{"formula": "Ta2SiTe4", "sg": "P2_1/c, no. 14", "xc": "r2SCAN+rVV10", "E_vac − E_CBM (monolayer) [eV]": 4.09, "vertical distance between the top and bottom atoms of a layer [Å]": 3.78, "d_interlayer (bulk) [Å]": 7.22, "closest atomic contact between neighboring layers [Å]": 3.93}